First-principles data

| Formula | Symmetry | System | Method | Remark | Result |
|---|---|---|---|---|---|
| Pr2Ir2O7 | Fd-3m | - | HSE06 hybrid DFT | 4f moments left out | sizes of the largest moments within atomic spheres (Ir) 0.53 μB |
| HgZn2S3 | Fdd2 | - | r2SCAN meta-GGA | - | energy above hull 21 meV/atom; cohesive energy 2.76 eV/atom; density 5.51 g/cm³; formation energy with spin-orbit coupling -0.720 eV/atom |
| P-3m1 Ti2O(0001) on Fm-3m MgS(100) | - | - | r2SCAN+rVV10 | this method failed a lab check: work of separation | work of separation 1.76 J/m² |
| Cu2Zn2Ga | C2/m | - | r2SCAN meta-GGA | - | reflectance (450 nm) 72 %; reflectance (550 nm) 74 %; reflectance (633 nm) 75 %; reflectance (650 nm) 75 % |
| ZnIn2Te2S2 | P1 | - | r2SCAN+rVV10 | - | volume 28 Å³ per atom |
| SnMg₇ | P-6m2 | - | r2SCAN meta-GGA | - | volume 23 Å³ per atom |
| BS(11-20) | R3m | - | r2SCAN+rVV10 | - | surface energy 1.4 J/m² |
| MoZr₃C₂N₂ | P-6m2 | - | r2SCAN meta-GGA | - | density 7.461 g/cm³; mean distance to the nearest neighbour 2.255 Å; lattice constant a 3.151 Å; lattice constant c 10.91 Å; mean distance from the Mo site to its 6 nearest neighbours 2.203 Å |
| NdB3O6 | C2/c | at 300 K | r2SCAN meta-GGA | - | lattice thermal conductivity (a) 7.3 W/(m K); lattice thermal conductivity (b) 3.5 W/(m K); lattice thermal conductivity (c) 4.2 W/(m K) |
| LaCuSb2 | I4/mmm | - | r2SCAN meta-GGA | - | energy of the cheapest swap of two unlike atoms 3.36 eV |
| BaPdAgSb2 | I-4m2 | 121Sb Mössbauer spectrum | r2SCAN+rVV10 | - | isomer shift against InSb (Sb) 0.46 mm/s; quadrupole coupling (Sb) -10.54 mm/s; field gradient Vzz (Sb) 24.0 ×10²¹ V/m²; field gradient's asymmetry (Sb) 0.02 |
| Mg4PdSn2 | Cmmm | - | r2SCAN meta-GGA | - | electrons per atom (filled shells, Pd 4d) 9.5; band centre from the Fermi level (filled shells, Pd 4d) -3.26 eV; electrons per atom (filled shells, Sn 5s) 1.8; band centre from the Fermi level (filled shells, Sn 5s) -7.33 eV; electrons per atom (filled shells, Sn 5p) 3.7; band centre from the Fermi level (filled shells, Sn 5p) -2.67 eV |
| NaCa2Cl5 | Cmcm | - | HSE06 hybrid DFT | - | calculated least direct gap 6.63 eV; calculated band gap with spin-orbit coupling 6.62 eV |
| ordered PbS₀.₂₅Se₀.₇₅ | Imm2 | Ga atom occupying a Pb lattice site (site 2 of 3), 1 out of 16 | DFT (PBEsol) | - | lattice constant a 6.010 Å; lattice constant b 12.02 Å; lattice constant c 6.068 Å; mean distance from the doped site to its 6 nearest neighbours 2.902 Å; change in volume per atom -1.331 % |
| SnPbKCl₅ | C2/c | - | r2SCAN+rVV10 | - | field gradient Vzz (Sn) -9.47 ×10²¹ V/m²; field gradient's asymmetry (Sn) 0.40 |
| scheelite-type LaAsO₄(001) | - | 2 O termination above LaAs, from the bulk band edges | r2SCAN meta-GGA | - | surface ionization energy 7.5 eV |
| Pd₄EuNa | F-43m | - | r2SCAN meta-GGA | - | colour CIELAB (L*) 81; colour CIELAB (a*) -1; colour CIELAB (b*) 4; colour CIELAB (C*) 4 |
| V₅P₃ | P6₃/mcm | - | r2SCAN meta-GGA | - | unscreened plasma energy of free electrons 2.63 eV; least unscreened plasma energy over polarisations 2.33 eV; sunlight absorbed by an opaque piece 39 %; daylight through a 10 nm film 17 %; mean interband ε2 from 800 to 2500 nm 51 |
| ScSrPO | Pmc2₁ | - | r2SCAN meta-GGA | - | electron Frohlich coupling 1.72; electron polaron binding 80 meV; electron polaron mass 1.5 m_e; hole Frohlich coupling 1.28; hole polaron binding 60 meV; hole polaron mass 0.80 m_e |
| CsSb2F7 | C2/c | - | r2SCAN meta-GGA | - | electronic permittivity 2.52; ionic permittivity 5.58; refractive index 1.59; birefringence 0.061; reflectance below the gap 0.052; electronic polarisability 14.7 Å³ per formula unit |
| Al₃La₃Si | Imm2 | - | r2SCAN meta-GGA | - | elastic constant (C44) 34.1 GPa; elastic constant (C55) 34.1 GPa; elastic constant (C66) 48.0 GPa |
| Re₃TaTi | Fmm2 | - | MACE-MPA-0 (machine-learned potential) | - | volume 16 Å³ per atom |
| GaSr₂SiP | P2₁/m | Li atom occupying a Sr lattice site, 2e site, x = 0.18, y = 0.25, z = 0.4, in the growth limit that most favours the defect | r2SCAN+rVV10 with HSE06 band edges | - | formation energy with Fermi level at valence band top (charge +1) 2.07 eV; formation energy with Fermi level at valence band top (charge 0) 1.95 eV; formation energy with Fermi level at valence band top (charge -1) 1.96 eV |
| C₂₆H₃₄N₂O₄S₄ | P-1 | - | r2SCAN with spin–orbit coupling | - | valence spin splitting 0.00 meV; valence spin splitting coefficient α 0.00 eV Å; conduction spin splitting 0.00 meV; conduction spin splitting coefficient α 0.00 eV Å |